Simulation summary

Ga5As5H5IBr4 (Pmn21) | an independent-particle absorption spectrum (r2SCAN+rVV10, shifted to HSE06's gap) | theoretical height of the onset of absorption above the band gap 0.03 eV | birefringence at 589 nm 0.314 | refractive index at 589 nm 2.45
strontium magnesium tungstate (I4/m, No. 87), gap: own, wavelength: 532, thickness: 500 | an independent-particle absorption spectrum (r2SCAN, shifted to HSE06's gap) | theoretical height of the onset of absorption above the band gap 0.24 eV | refractive index at 532 nm 2.10 | birefringence at 532 nm 0.008